Simulation summary

With DFT (LDA), we obtain for a sheet of Au2BrI (space group P42cm) (2 layers) (remark: doubtful) a surface EA of 3.34 eV. Calculations on a (010)-oriented ZrO₂ surface (space group C2/m, no. 12) (film 10.4 angstroms in thickness) with TASK yield a surface EA of 1.14 eV. When ZrO2 (phase not stated) is measured, the surface electron affinity is 2.5 eV. Calculations on the (100) surface of Pb3Sn2SeTe4 (space group I4/mmm) (8.9 Å film) with DFT-PBEsol yield a surface EA of 4.11 eV. Calculations on a (010)-oriented Ga₄N₃As surface (space group Cm, no. 8) (film 8.4 angstroms in thickness) with DFT (LDA) yield a surface EA of 4.66 eV. Calculations on a (001)-oriented NaOH surface (space group P2₁/m, no. 11) (H-terminated, with O beneath, from the bulk band edges) with DFT-HSE06 yield a surface EA of -0.37 eV. Calculations on the (01-1) surface of CuPtF6 (space group P-1) (ending in half a plane of F over half a plane of F and 2 F, from the bulk band edges) with DFT-HSE06 yield a surface EA of 6.06 eV. With rMGGAC, we obtain for a (010) film of MgTe (about 14 Å thick, with Se for the outermost Te) an EA of 2.80 eV. With BEEF-vdW, we obtain for a (010)-oriented Pb₅SnTe₆ surface (space group C2/m, no. 12) (film 13.6 angstroms in thickness) a surface EA of 4.04 eV. Calculations on the (100) surface of TaWO4 (space group Pmn21) (5.5 Å film) with HSE12s+SOC yield a surface EA of 3.55 eV. With r2SCAN+U, we obtain for a (110)-oriented SnMoF₅ surface (space group C2/c, no. 15) (Sn-terminated, with 2 F beneath, from the bulk band edges) a surface EA of 2.01 eV. With DFT-r2SCAN, we obtain for the (001) surface of KZn(HPO4)(H2PO4)·H2O (space group P-1) (ending in H over H2O2, from the bulk band edges) a surface EA of 2.00 eV. Calculations on a (0001)-oriented BiRu₂O₆ surface (space group P-31m, no. 162) (terminated by 3 O, with 2 Ru beneath, from the bulk band edges) with DFT-r2SCAN yield a surface EA of 7.72 eV. With DFT-PBEsol, we obtain for a (100)-oriented GaAl₄PAs₄ surface (space group Imm2, no. 44) (film 8.0 angstroms in thickness) a surface EA of 4.25 eV. With r2SCAN+U, we obtain for a (101)-oriented Cs₂KTiF₆ surface (space group Immm, no. 71) (terminated by a half-occupied layer of K, with Cs beneath, from the bulk band edges) (remark: The ionisation energy lies outside the usual range, so it may be wrong) a surface EA of -0.28 eV. Calculations on a (01-12)-oriented Ba₃Ta₂VO₉ surface (space group P-3m1, no. 164) (terminated by a half-occupied layer of O, with BaTaO beneath, from the bulk band edges) with DFT-HSE06 yield a surface EA of 1.39 eV. Calculations on neutral antisite Sn on the Ti sublattice (Sn(Ti)) in a sheet of ZrTiSnS₆ (36-atom supercell) with HISS yield an EA of 5.59 eV.